Computed values

formula, space group, method, magnetic moment [μB/atom]
monoclinic In2La4S, C2/m, r²SCAN, 0.00